Computed values

Fe5Zn2Al [I4/mmm] by r²SCAN => ε_1 at 633 nm -6.3, imaginary part of the dielectric function at 633 nm 19